Simulation summary

TiVIr$_6$ (P4/mmm, No. 123) by r2SCAN -> lightness in the CIE L*a*b* color space 85, color coordinate a* 1, b* value -2, C* 2